Simulation summary

With DFT-r2SCAN, we obtain for Ir-193 Moessbauer spectrometry of rhombohedral Mg4IrZn2 (R-3m) a chemical isomer shift of Ir relative to iridium metal of 0.06 mm/s.
With DFT-r2SCAN, we obtain for Ir-193 Moessbauer spectrometry of orthorhombic WIrP (Pnma) a chemical isomer shift of Ir relative to iridium metal of -0.29 mm/s.
Calculations on the 193Ir Mössbauer spectrum of VCrNiIr (Pmmm) with DFT-r2SCAN yield a chemical isomer shift of Ir relative to iridium metal of 1.73 mm/s.
Calculations on Ir-193 Moessbauer spectrometry of cubic In7IrTaO8 (F-43m) with DFT-r2SCAN yield a chemical isomer shift of Ir relative to iridium metal of -0.59 mm/s and a Mössbauer quadrupole splitting of iridium of 0.00 mm/s.